First-principles data

wurtzite-stannite Cu₂HgSiS₄
functional: HSE06 + SOC
intrinsic carrier conc. (T = 900 K): 2.1e+15 cm⁻³

tetragonal AgHg₂AlSe₄ (I4̄2m, #121)
functional: r²SCAN + SOC
remark: The undoped crystal's own electrons and holes change the coefficient by 10 μV/K or more up to 10¹⁹ per cm³ at 600 K and up to 10²⁰ at 900 K, and the second set's often at heavier doping and lower temperature too. Those values, of which some even have their sign reversed, hang on the gap, and on giving electrons and holes the same relaxation time. r2SCAN usually makes a gap too narrow. HSE06 gives these bands a gap of 0.93 eV
intrinsic carrier conc. (T = 300 K): 2e+15 cm⁻³
intrinsic carrier conc. (T = 600 K): 3.8e+17 cm⁻³
intrinsic carrier conc. (T = 900 K): 2.9e+18 cm⁻³

Au2HfTe3 (C2/m)
functional: HSE06 + SOC
intrinsic carrier conc. (T = 600 K): 1.1e+17 cm⁻³
intrinsic carrier conc. (T = 900 K): 2.4e+18 cm⁻³

CuGeSiP3 (Cm)
functional: r²SCAN + SOC
remark: The undoped crystal's own electrons and holes change the coefficient by 10 μV/K or more up to 10²⁰ per cm³ at 300 K, up to 10²⁰ at 600 K and up to 10²⁰ at 900 K, and the second set's often at heavier doping and lower temperature too. Those values, of which some even have their sign reversed, hang on the overlap, and on giving electrons and holes the same relaxation time. r2SCAN can close a real gap. HSE06 gives these bands a gap of 0.37 eV
intrinsic carrier conc. (T = 300 K): 3.9e+19 cm⁻³
intrinsic carrier conc. (T = 600 K): 8.1e+19 cm⁻³
intrinsic carrier conc. (T = 900 K): 1.4e+20 cm⁻³

trigonal Ag₂Sc₂ZrS₆ (P3̄1m, #162)
functional: HSE06 + SOC
intrinsic carrier conc. (T = 900 K): 5.6e+15 cm⁻³

Tl2HgSnTe4 (I-42m)
functional: HSE06 + SOC
intrinsic carrier conc. (T = 300 K): 4.9e+15 cm⁻³
intrinsic carrier conc. (T = 600 K): 5.7e+17 cm⁻³
intrinsic carrier conc. (T = 900 K): 4.1e+18 cm⁻³